DFT results

Crystal & Space group & Functional & Energy above hull [meV/atom] & Cohesive energy [eV/atom] & States at Fermi level [per eV per atom] & Unenhanced Sommerfeld coefficient [mJ/(mol K²)] & Density [g/cm³] & Formation energy with spin-orbit coupling [eV/atom] \\
\hline
AlAu$_{2}$Y & R$\bar{3}$m & r²SCAN & 71 & 4.40 & 0.44 & 4.12 & 10.46 & -0.794 \\
Ru$_{6}$TaY$_{5}$ & Immm & r²SCAN & 17 & 5.88 & 0.50 & 14.2 & 9.07 & -0.353 \\